Computed values

r²SCAN with the coupling to phonons gives orthorhombic CuS a γ (r2SCAN) of 1.78 mJ/(mol K²).